r2SCAN run on Zn2Hg2Se3S in Pm, monoclinic finished: unit cell volume = 200.6 Å³, number of formula units Z = 1